Task: estimate the r2SCAN+SOC result for WAlO4 (Cmmm).
Answer: volume of the unit cell 118.7 Å³ and number of formula units Z 2

Task: estimate the DFT (PBEsol) result for Zr3NbMoWN6 (Cm).
Answer: volume of the unit cell (Z = 2) 268.3 Å³